GaBP2 (P-4m2, #115), -1% isotropic strain within the (001) plane by optB88-vdW → computed band gap 0.34 eV
ThIr2Si2 (I4/mmm, #139) by DFT-r2SCAN → volume 17.1 Å³/atom
RbAg2FeV2O8 (P-3) by r2SCAN+U → density 5.07 g/cm³, energy above competing phases -12 meV/atom
TiPtSi (F-43m, #216) by DFT-PBEsol → shear modulus (Hill average) 74.03 GPa, Young's modulus (Hill average) 195.4 GPa, elastic constant C11 247.2 GPa, elastic constant C12 147.3 GPa, elastic constant C44 96.34 GPa
CeRhGe2 (Cmcm, #63) by DFT-r2SCAN → formation energy -0.88 eV/atom
Ca6BiSbN2 (Fm-3m) by DFT (LDA) → lowest optical phonon at the zone centre (negative if imaginary) 80.36 cm⁻¹
1.1 µm of InP, doped to 1e15 cm⁻³ by VASP (PBE) → breakdown voltage 38.9 V, log10 of the tunnelling current at breakdown 1.40 A/cm², field at which holes ionise 10⁴ times per cm 0.300 MV/cm
Ag2ZnSiS4 (Pc, #7) by DFT-HSE06 → magnetic moment 0.00 μB/atom
NaAuSb (F-43m) by DFT-r2SCAN → density 7.92 g/cm³, energy above competing phases 77 meV/atom, cohesive energy 2.70 eV/atom, states at Fermi level 0.47 per eV per atom
BiInTe3 (R3m, #160) by r2SCAN+rVV10 → magnetic moment 0.00 μB/atom
TaWMoP3 (P3m1, #156) by DFT-PBEsol → lowest optical phonon at the zone centre (negative if imaginary) 127.5 cm⁻¹, resistivity from phonons at 300 K (in the basal plane) 21.05 μΩ cm, resistivity from phonons at 300 K (along c) 13.57 μΩ cm, electron-phonon coupling constant λ 0.319, electrons' mean free path at 300 K 7.579 nm
CaBe2As2 (P-3m1, #164) by PET-MAD-S 1.6 (machine-learned potential) → formation energy -0.76 eV/atom
Na2Ti2Bi2O (I4/mmm, #139) by DFT-r2SCAN → magnetic moment 0.00 μB/atom
calcite-type VBO3 by r2SCAN+U fit to orders → magnon bandwidth by the fit to orders 43 meV, Curie-Weiss temperature by the fit to orders 79 K, spin-wave stiffness by the fit to orders 43 meV Å²
CaYIr4 (F-43m, #216) by DFT-r2SCAN → volume 17.8 Å³/atom
PbSeF6 (R-3, #148) by DFT-HSE06 → computed band gap 4.73 eV
Na5HoTe4 (I4_1/amd, #141) by DFT-PBE → density 3.53 g/cm³
double perovskite Sr2MgWO6 (I4/m, #87) by HSE06@PBE → computed smallest direct gap 4.820 eV [expt.: optical gap 3.6 eV (onset of absorption, approximate)]
VCoP (Pnma, #62) by DFT-PBEsol → density 7.05 g/cm³, states at Fermi level 0.95 per eV per atom
Na3TlPt2Se4 (P21) by DFT-r2SCAN → density 6.83 g/cm³, energy above competing phases 18 meV/atom, cohesive energy 3.50 eV/atom
In2GaAs2Sb (P3m1, #156), (11-20) slab, 8.6 Å thick film by WC → surface electron affinity 3.81 eV
LiRaSeF (P4/nmm) by DFT-HSE06 → formation energy -2.55 eV/atom
KSn3SbTe5 (R3m, #160) by r2SCAN+rVV10 → density 5.75 g/cm³, energy above competing phases 6 meV/atom, cohesive energy 3.08 eV/atom
FePt2Cu (Cmmm) by DFT-r2SCAN → magnetic moment 0.00 μB/atom